DFT results

According to r2SCAN + spin-orbit coupling, Fe1 Ta3 W2 [P4/mmm] has a m_orb(Fe) for M ∥ c of 0.092 Bohr magnetons and a m_orb(Fe) for M ∥ a of 0.085 Bohr magnetons.
At the r2SCAN + spin-orbit coupling level, Co1 Mn3 [Immm] shows a m_orb(Co) for M ∥ a of 0.048 Bohr magnetons and a μ_orb of Co (spins ∥ b) of 0.048 Bohr magnetons.